Crystal & Space group & Theory & Mean energy for a set of vacant lattice sites [eV] \\
\hline
Hf2NbMn3 & No. 194 & r2SCAN & 2.75 \\
ScIrAl2 & No. 63 & r2SCAN & 2.08 \\